Computed values

TiAlN2(001) (P4/mmm) [rock salt (100)]/Ti2O(10-10) (P-3m1) interface
functional: r²SCAN+rVV10
work of separation W_sep: 3.69 J m⁻²
closest atomic contact across the interface: 2.16 Å
work function difference (TiAlN2 minus Ti2O): -2.11 eV

PbCl2(100) (Pnma)/BaSe(100) (Fm-3m) interface
functional: r²SCAN+rVV10
work of separation W_sep: 0.56 J m⁻²
closest atomic contact across the interface: 2.95 Å
interfacial dipole: 2.43 eV

Li(111) (Im-3m)/ScPd3(111) (Pm-3m) interface
functional: r²SCAN+rVV10
work of separation W_sep: 2.26 J m⁻²
closest atomic contact across the interface: 2.44 Å
work function difference (Li minus ScPd3): -1.62 eV

Sb2S3(100) (Pnma)/Gd2O3(110) (Ia-3) interface
functional: r²SCAN+rVV10
work of separation W_sep: 0.62 J m⁻²
closest atomic contact across the interface: 2.01 Å
interfacial dipole: 1.54 eV